Simulation summary

| crystal | space group | method | result |
|---|---|---|---|
| Sc5AsTe5 | C2/m | r²SCAN+rVV10 | heat of formation -1.45 eV/atom |
| ZnCr(BO3)2 | R-3 | r²SCAN+U | computed E_gap 0.20 eV |